DFT results

rhombohedral CoIr2Pt in R3m, neutral antisite Co on the Pt sublattice (Co_Pt), periodic cell with 36 atoms
functional: r²SCAN
DOS within ~0.4 eV of E_F: 1.058 states/eV per atom
spin polarisation of the electronic states near the Fermi level: -19.48 %
net μ_spin per cell: 21.46 μB
maximum spin magnetic moment on a single atom: 2.189 μB

rhombohedral F6SiV in R-3
functional: r2SCAN+U
nearest-neighbour bond length d(Si–F): 1.69 Å
nearest-neighbour bond length d(V–F): 2.09 Å

tetragonal AlGaRu in P4/nmm
functional: r²SCAN
mass density: 7.91 g/cm^3
E_hull (compound itself excluded from the hull): 63 meV/atom
cohesive energy per atom: 4.80 eV/atom
DOS at E_F: 0.07 per eV per atom

BaTiO3 in C2221, Ba vacancy, site 8c at 0.01 0.33 0.1
functional: r2SCAN with HSE06 band edges
zero-phonon line (ZPL) for electron capture at q = +3: 2.63 eV
Franck–Condon shift for electron capture at charge +3: 1.28 eV
average phonon energy for electron capture in charge state +3: 87 meV
Huang–Rhys factor (lower bound) for electron capture in the +3 charge state: 14.8
classical barrier for nonradiative electron capture in the +3 charge state: 0.35 eV
emission peak energy for radiative electron capture in charge state +3: 1.35 eV

Si2N2O in Cmc21, P on Si's site
functional: PBE0
(-/+) charge transition level above the VBM: 5.07 eV

rhombohedral AlGaIn2Sb4 in R3m
functional: LAK
remark: doubtful: the gap is so narrow that the bands may be inverted
m_e*: 0.04 mₑ

ZnBeTe2 in R3m
functional: r2SCAN+rVV10 and r2SCAN
dimensionless Fröhlich coupling strength for electrons: 0.359
polaronic binding energy of a conduction electron: 13 meV
conduction-band polaron mass: 0.34 mₑ
hole Fröhlich parameter α_h: 0.387
polaron binding energy E_p (holes): 14 meV
effective mass of the hole polaron: 0.43 mₑ

Ni3O4 in Fd-3m
functional: r2SCAN+U
Ni 3d PDOS at E_F (states/eV/Ni atom): 0.31
O 2p PDOS at E_F (states/eV/O atom): 0.44

orthorhombic LaFeO3 in Pnma
functional: r2SCAN+U
highest phonon frequency ω_max: 666 1/cm
mean vibrational frequency: 305 1/cm
Debye temp. (from avg. phonon frequency): 586 K
width of the largest phonon bandgap: 49 1/cm
vibrational zero-point energy: 56.8 meV/atom
isochoric specific heat capacity (298 K): 0.420 J/g·K

tetragonal Co9GdSi2 in I4_1/amd
functional: r²SCAN
magnetic moment at the Gd site: -7.25 μB
magnetic moment at the Si site: -0.08 μB

orthorhombic iron(III) borate in Pnma, T = 600 K
functional: r2SCAN+U
force from third-order IFCs as % of that from second-order IFCs at classical thermal displacements: 19
percent 4-phonon contribution to τ⁻¹ of heat-carrying phonons: 8
coherence contribution to lattice thermal conductivity in percent: 12

triclinic Cl8Hg2KMn in P-1
functional: r2SCAN+U+rVV10
hole mass along an axis tilted 9° from [1−10]: 4.4 mₑ
hole effective mass at 10° from the normal to the ab plane: 6.3 mₑ
hole mass along an axis tilted 11° from [110]: 33 mₑ

cubic GePtSr(100) surface in P2_13, terminated by Pt over Sr
functional: r²SCAN
electron work function: 3.30 eV

amorphous Ge25Sb21Se54
functional: r2SCAN with HSE06's shift
remark: a learned potential made the glass
refractive index n at λ = 1550 nm: 3.394

monoclinic CCrFeSc2Si2 in Cm
functional: r²SCAN
nearest-neighbour bond length d(Cr–C): 1.82 Å
nearest-neighbour bond length d(Fe–C): 1.83 Å
nearest-neighbour bond length d(Fe–Si): 2.29 Å
nearest-neighbour bond length d(Cr–Si): 2.34 Å
nearest-neighbour bond length d(Sc–C): 2.40 Å

tetragonal NiRh5 in P4/mmm, uniaxial [001] strain of -1%
functional: PBEsol+DMFT
maximum dynamically screened moment of a d shell in the paramagnetic state: 0.225 μB
max. d-shell μ_inst: 1.326 μB
quasiparticle mass renormalization: 1.346

Cs3LaF6 in C2/m
functional: r2SCAN+SOC
SOC-induced split-off energy of the valence band: 0.28 eV
spin splitting of the valence band: 0.00 meV
VB spin-splitting coefficient α: 0.00 eV Å
conduction-band spin splitting: 0.00 meV
conduction-band spin-splitting coefficient α: 0.00 eV Å

orthorhombic BaMnSe3Sr in Pnma, T = 300 K
functional: r2SCAN+rVV10
v_median of heat carriers along the axis of smallest κ: 1.2 km s⁻¹
median phonon scattering time for heat-carrying modes in the direction of poorest heat conduction: 7.1 ps

orthorhombic BiIn2Te(001) surface in Cmcm, d_slab = 15.3 Å
functional: WC
remark: doubtful: it includes the strain energy of another functional's geometry
surface formation energy: 0.29 J/m^2

Zr3Sb in Pmmn
functional: AM05
DOS within ~0.2 eV of E_F: 0.988 states/eV per atom

zinc-blende CdTe in F-43m
functional: r2SCAN+rVV10
computed minimum direct band gap: 1.15 eV
observed: band gap = 1.5 eV (bulk)

orthorhombic BeBr3K in Cmc2_1
functional: PET-OMat-S+D3(BJ) (machine-learned potential)
remark: doubtful: it relaxed to a cell whose proportions differ from the given one's by over 8%
atomic volume: 28.8 Å³ per atom

cubic AlCr2Se4 in Fd-3m
functional: r²SCAN
Al 3p electron count per atom (filled states): 1.6
Cr 3d electron count per atom (filled states): 4.7
E_F-referenced center of mass of the occupied Cr 3d partial DOS: -2.89 eV
Se 4p electron count per atom (filled states): 4.7
E_F-referenced center of mass of the occupied Se 4p partial DOS: -4.11 eV

tetragonal GeIn2MgN4 in I-42m, temperature: 300, grain: 20
functional: Boltzmann equation in PET-MAD, on a structure that the potential relaxed and DFT didn't
average phonon thermal conductivity at 300 K from Boltzmann transport with an ML potential: 58.26 W/m·K
MLIP-BTE lattice thermal conductivity κ_L in the best-conducting direction at 300 K: 60.43 W/m·K
LTC in the most thermally resistive direction at 300 K from the phonon Boltzmann equation with MLIP force constants: 53.91 W/m·K
ratio of maximum to minimum directional lattice thermal conductivity at 300 K from the Boltzmann transport equation with a machine learning interatomic potential: 1.12
mean lattice contribution to the thermal conductivity at 300 K with all elements monoisotopic (Boltzmann equation, machine-learnt potential): 60.60 W/m·K
mean relative phonon linewidth at 300 K (BTE, machine-learning potential): 0.40 %